DFT results

[HSE12s] La4PSe3 (I4/mmm): unit cell volume (16 atoms) = 447.8 Å³